Computed values

Q: What does DFT-r2SCAN give for LiLaP4O12 [C2/c, monoclinic]?
A: The electronic permittivity is 2.60, the ionic permittivity is 3.67, the refractive index is 1.61, the birefringence is 0.007, the reflectance below the gap is 0.055 and the electronic polarisability is 19.6 Å³ per formula unit.

Q: What does DFT-r2SCAN give for LiBC [P63/mmc, hexagonal]?
A: The density is 2.17 g/cm³, the energy above competing phases is -86 meV/atom and the cohesive energy is 5.57 eV/atom.

Q: What does r2SCAN+rVV10 give for RbCaPSe4 [P21/m, monoclinic]?
A: The quadrupole coupling size (Ca) is 1.51 MHz, the highest NQR line (Ca) is 0.302 MHz, the field gradient Vzz (P) is -0.41 ×10²¹ V/m² and the field gradient's asymmetry (P) is 0.25.

Task: estimate the r2SCAN+rVV10 result for CoThI [P-3m1, trigonal].
Answer: states at Fermi level with spin-orbit coupling 0.20 per eV per atom

Task: estimate the DFT-r2SCAN result for V6Si5 [Ibam, orthorhombic].
Answer: rms displacement along one axis at 298 K (V) 0.060 Å and rms displacement along one axis at 298 K (Si) 0.064 Å

Task: estimate the r2SCAN+rVV10 result for Rb2PaI2Br4 [I4/mmm, tetragonal].
Answer: mean Bader charge (Rb) 0.88 e, mean Bader charge (Pa) 2.22 e, mean Bader charge (I) -0.64 e and mean Bader charge (Br) -0.67 e

Q: What does r2SCAN and PBEsol give for Gd4Al4O11 [Pm, monoclinic]?
A: The elastic constant (C11) is 384 GPa, the elastic constant (C12) is 134 GPa, the elastic constant (C13) is 110 GPa, the elastic constant (C22) is 284 GPa, the elastic constant (C23) is 103 GPa and the elastic constant (C33) is 300 GPa.

Task: estimate the DFT-HSE06 result for CoVO4 [C2/m, monoclinic].
Answer: theoretical smallest direct gap 3.303 eV and hole mass (harmonic mean over directions) 2.730 m_e

Task: estimate the r2SCAN+rVV10 result for Rb3TlPu2Te6 [C2/m, monoclinic].
Answer: electrons per atom (filled shells, Rb 4p) 6.0, band centre from the valence band top (filled shells, Rb 4p) -11.22 eV, electrons per atom (filled shells, Tl 6s) 1.9, band centre from the valence band top (filled shells, Tl 6s) -4.12 eV, electrons per atom (filled shells, Tl 6p) 1.2 and electrons per atom (filled shells, Pu 6d) 2.3

Task: estimate the DFT-PBEsol result for AgLaO2 [R-3m].
Answer: shear modulus (Hill average) 24.22 GPa, Young's modulus (Hill average) 67.35 GPa, elastic constant C11 153.9 GPa, elastic constant C12 65.82 GPa and elastic constant C13 72.65 GPa

Q: What does DFT-r2SCAN give for PdPt8 [I4/mmm, tetragonal]?
A: The net moment is 0.32 μB per atom.

Q: What does PET-OMat-S+D3(BJ) (machine-learned potential) give for InGaAl2Sb4 [P-42m, tetragonal]?
A: The elastic constant C44 is 32.94 GPa, the Poisson's ratio (Hill average) is 0.282, the Vickers hardness (empirical estimate) is 3.727 GPa, the longitudinal speed of sound in a polycrystal is 4.054 km/s, the transverse speed of sound in a polycrystal is 2.233 km/s and the elastic Debye temperature is 237.3 K.

Task: estimate the HSE06 + SOC result for hole transport in AgGeF5 [C2/c, monoclinic] (remark: The holes are so heavy that they may hop rather than move in bands, which the calculation assumes).
Answer: Seebeck coefficient at 900 K (doping 1e+18 per cm³) 900 μV/K, Seebeck coefficient at 900 K (doping 1e+19 per cm³) 702 μV/K, Seebeck coefficient at 900 K (doping 1e+20 per cm³) 504 μV/K and Seebeck coefficient at 900 K (doping 1e+21 per cm³) 304 μV/K

Q: What does DFT-r2SCAN give for SrPdO3 [Pnma, orthorhombic]?
A: The energy of formation is -1.58 eV per atom.

Task: estimate the DFT-r2SCAN result for La3Rh4Sn4 [I-43m, cubic].
Answer: colour CIELAB (L*) 78, colour CIELAB (a*) -1, colour CIELAB (b*) 3 and colour CIELAB (C*) 3

Q: What does DFT-r2SCAN give for Mg6In2N [P4/mmm, tetragonal]?
A: The net moment is 0.00 μB per atom.